Formula	Space group	Functional	Result
FeOCl-type TiNBr	-	LDA	conventional cell volume (Z = 2) 103.9 Å³
SbPS4	C2, #5	r²SCAN+rVV10	unit cell volume (12 atoms) 289.3 Å³
Rb2SiSb2	Ibam, #72	HSE06	cell volume V 792.0 Å³; number of formula units Z 4
Ba2ZrTiO6	P4/mmm, #123	PET-OMat-S+D3(BJ) (machine-learned potential)	volume of the conventional unit cell 139.3 Å³; number of formula units Z 1
HfZr3N4	Cmmm, #65	vdW-DF-C09	cell volume V (16 atoms) 188.9 Å³; volume per atom 11.81 Å³
NbTi2Ru3	P4/mmm, #123	r2SCAN	cell volume 89.04 Å³; number of formula units Z 1; volume per atom 14.84 Å³
MgSe	R3m, #160	LDA	unit cell volume (hexagonal axes) 455.9 Å³; number of atoms in the cell 18; volume per atom 25.33 Å³
AgCu5Cl6	P3m1, #156	PET-OMat-S+D3(BJ) (machine-learned potential)	volume of the unit cell 236.3 Å³; number of atoms in the cell 12
MgPdAu6	Fmmm	PET-OMAD-S (machine-learned potential)	cell volume 529.1 Å³; number of formula units Z 4
Ta2B	I4/mcm, #140	PBEsol	volume of the unit cell 160.4 Å³; number of atoms in the cell 12
Ag2Ta2Se5	P2_1/c, #14	r²SCAN+rVV10	conventional cell volume 809.3 Å³; number of formula units Z 4
CdZnSSe	P3m1, #156	PBEsol+D3(BJ)+U	cell volume 88.99 Å³; number of formula units Z 1
SnO	Pmn2_1, #31	PET-OMAD-S+D3(BJ) (machine-learned potential)	unit cell volume 66.09 Å³; number of atoms in the cell 4
Zr2ReRh	P4/mmm, #123	HSE06	conventional cell volume (Z = 1) 70.29 Å³; volume per atom 17.57 Å³
CaMg2Zn12GeF32	C2, #5	r²SCAN+rVV10	volume of the unit cell (Z = 2) 1112 Å³
La3Ni2	C2/m, #12	r2SCAN	unit cell volume (Z = 4) 520.6 Å³
LaCu16Hg7AlSi7Te32	P-42m, #111	HSEsol	cell volume 1785 Å³; number of formula units Z 1
SrNa2S2	P-3m1, #164	PBEsol	unit cell volume (5 atoms) 120.9 Å³
ScGa2AlO6	R3, #146	MACE-MPA-0 (machine-learned potential)	unit-cell volume (hexagonal axes) 302.7 Å³; number of formula units Z 3
rhombohedral perovskite BiAlO3	-	r2SCAN	conventional cell volume (hexagonal axes, 30 atoms) 333.8 Å³
Sc2InB2N5	R-3m	LAK	unit cell volume (hexagonal axes) 286.9 Å³; number of formula units Z 3
K2N2Cl	C2/m, #12	PBEsol	unit cell volume (Z = 2) 230.3 Å³
SrY2Ni9	R-3m, #166	r2SCAN	cell volume V (hexagonal axes, 36 atoms) 522.0 Å³
BiHgS2Cl	C2/m, #12	vdW-DF3-opt2	cell volume V 586.6 Å³; number of atoms in the cell 20; volume per atom 29.33 Å³
GeSi7	Pmm2	PET-OMAD-S (machine-learned potential)	cell volume 162.5 Å³; number of formula units Z 1
Mg3Ga	I4/mmm	MACE-MPA-0 (machine-learned potential)	unit cell volume (Z = 2) 168.2 Å³
Au2ZnSiSe4	Pmn21	PBEsol	unit cell volume (16 atoms) 371.4 Å³
HfGeSi	Cmcm, #63	r2SCAN	unit cell volume 204.5 Å³; number of atoms in the cell 12
wurtzite GaN	-	GFN1-xTB (tight binding)	cell volume (Z = 2) 51.85 Å³
HfO2	P-3m1, #164	PBE+D3(BJ)	unit-cell volume (Z = 1) 42.37 Å³
Ni3Au8	C2/m, #12	r2SCAN	unit cell volume (22 atoms) 344.7 Å³; volume per atom 15.67 Å³
FePd4Cu3	C2/m, #12	r2SCAN	conventional cell volume 216.6 Å³; number of atoms in the cell 16